Calculated properties

Pt2ZnAl in I4/mmm
functional: DFT (r2SCAN)
unit cell volume: 113.5 Å³
number of atoms in the cell: 8
volume per atom: 14.19 Å³

CuHg2Se in R-3m
functional: r2SCAN+rVV10
unit cell volume (hexagonal axes): 611.5 Å³
number of formula units Z: 6

MgTiBr6 in R-3
functional: WC
volume of the unit cell (hexagonal axes): 626.0 Å³
number of formula units Z: 3

rocksalt SnS in Fm-3m
functional: rev-vdW-DF2
cell volume V (8 atoms): 196.2 Å³

CaPtGa2Sn in Fmm2
functional: WC
unit cell volume (20 atoms): 423.9 Å³

delafossite CuGaO2
functional: r2SCANh
unit cell volume (hexagonal axes, Z = 3): 129.8 Å³

h-TiAl2
functional: DFT (r2SCAN)
unit-cell volume: 188.5 Å³
number of atoms in the cell: 12

Ti2CuBe3 in R-3m
functional: DFT (r2SCAN)
volume of the conventional unit cell (hexagonal axes): 209.0 Å³
number of formula units Z: 3
volume per atom: 11.61 Å³

Au3Tl2Te2 in I2_13
functional: r2SCAN+rVV10
volume of the unit cell (28 atoms): 776.4 Å³
volume per atom: 27.73 Å³

Mg2RuGa3 in Cmcm
functional: DFT (r2SCAN)
cell volume V (Z = 4): 391.9 Å³

Ir5Cu2Ni in R-3m
functional: MACE-MPA-0 (machine-learned potential)
volume of the conventional unit cell (hexagonal axes): 325.1 Å³
number of formula units Z: 3

Mg3Co11As6P in Pm
functional: DFT-PBE
volume of the conventional unit cell (Z = 1): 275.3 Å³